Cu4KAsS4 (P21) | HSE06 with spin-orbit coupling | overall single-axis fraction of the CBM spin texture (HSE06): 60 % | HSE06 lowest direct band gap minus fundamental band gap, both including spin–orbit coupling: 0.04 eV | valley splitting at the valence band maximum (HSE06): 0.000 meV